Y2Sc2O(100) slab [P4/mmm], YScO termination above YSc
functional: r2SCAN meta-GGA
electron work function: 3.04 eV

Nb6Mn7 [R-3m], (10-11) surface, 8.2 Å film
functional: DFT (PBEsol)
electron work function: 4.13 eV

Ca3Ir2Zn3(001) slab [Cmcm], film 14.8 angstroms in thickness
functional: HSE06 hybrid DFT
electron work function: 3.75 eV

IrNi3B2(001) slab [C2/m], film 12.0 angstroms in thickness
functional: r2SCAN meta-GGA
electron work function: 4.62 eV

Mg5NbRh6(10-10) slab [P-3m1]
functional: r2SCAN meta-GGA
electron work function: 3.98 eV

Mn3B(001) slab [Cmcm], Mn termination above Mn
functional: r2SCAN meta-GGA
electron work function: 4.02 eV

AgCu2(110) slab [I4/mmm], film 9.6 angstroms in thickness
functional: mBEEF
electron work function: 4.33 eV

Fe3Pt2Ni(110) slab [P4/mmm], film 5.6 angstroms in thickness
functional: HSE06 hybrid DFT
electron work function: 4.70 eV

BaInO3 [Pm-3m], (100) surface
functional: r2SCAN meta-GGA
electron work function: 4.08 eV

TiVN [P4/nmm], (100) surface, 7.5 Å film
functional: BEEF-vdW
electron work function: 3.66 eV

L21 Co2HfAl(210) slab
functional: r2SCAN meta-GGA
electron work function: 3.97 eV

ScMg5In2(001) slab [Amm2], 2 Mg termination above In
functional: r2SCAN meta-GGA
electron work function: 3.66 eV